Computed values

La6Co2Ag (Immm) by r2SCAN meta-GGA => net magnetic moment 0.0 μB per atom
zirconium(III) iodide (ZrI3) (P63/mcm) by r2SCAN+rVV10 => field gradient Vzz (Zr) -10.6 ×10²¹ V/m², field gradient's asymmetry (Zr) 0.00, quadrupole coupling size (Zr) 45.2 MHz, highest NQR line (Zr) 13.6 MHz, field gradient Vzz (I) -16.6 ×10²¹ V/m², field gradient's asymmetry (I) 0.90
K2TlGdI6 (C2) by r2SCAN+rVV10 => site moments (Gd) 7.01 μB
Sr4Ga(CN2)N3 (P21/c) by r2SCAN meta-GGA => bulk modulus 65 GPa
InBiO4 (Cmmm), biaxially strained by +0.75% in the (001) plane by r2SCAN+D3(BJ) => calculated band gap 0.0 eV
NiNb2O6 (C2/m) by r2SCAN+U and HSE06 (remark: has imaginary modes) => electronic permittivity 5.40, refractive index 2.32, birefringence 0.329, reflectance below the gap 0.159, electronic polarisability 14.5 Å³ per formula unit, highest polar longitudinal frequency 844 cm-1
CaCu2Al (P63/mmc) by SCAN (remark: doubtful: it includes the strain energy of another functional's geometry) => formation energy -0.3 eV per atom
tetragonal palladium monosulfide, interstitial Pd (Pd_{i}) diffusion, ion charge: 2, path: the easiest by r2SCAN on a learned potential's paths => migration barrier 0.63 eV